HSEsol gives KAu3Te2 (P-3m1) a conventional cell volume (Z = 1) of 192.8 Å³.

MACE-MPA-0 (machine-learned potential) predicts that MgZnSi2O6 (Cm) has a conventional cell volume of 202.0 Å³, a number of formula units Z of 2 and a volume per atom of 10.10 Å³.

r²SCAN gives Mg5Zn2In (I4/mcm) a conventional cell volume (Z = 4) of 662.1 Å³.

r²SCAN predicts that Mn3Ga2O8 (C2/m) has a conventional cell volume of 275.1 Å³ and a number of formula units Z of 2.